Computed values

At the LDA level, B2 RuAl shows a density of states within about 0.4 eV of the Fermi level of 0.766 states/eV per atom. According to r²SCAN+SOC, p-type conduction in ordered CdSe0.2S0.8 [R3m, #160] has a highest power factor over relaxation time (300 K) of 2.8 ×10¹⁰ W/(m K² s) and a highest power factor over relaxation time (600 K) of 7.7 ×10¹⁰ W/(m K² s). According to PBEsol, Ba3SeO6 [R-3] has a mean electronic relative permittivity of 4.349, a long-wavelength refractive index (mean over directions) of 2.085 and a birefringence (extraordinary less ordinary index) of -0.018. According to r2SCAN, Bi6AmO12 [R-3] has an electron effective mass of 2.50 m_e.